First-principles data

r²SCAN shifted to the HSE06 gap predicts that Ca3Ga3N5 (P-1, No. 2) has a refractive index at 589 nm for light polarized at 19° to b of 2.36, a principal index of refraction at λ = 589 nm with vibration direction 31° from c of 2.37 and a real part of the refractive index at 589 nm with the electric field 20° off the a axis of 2.42.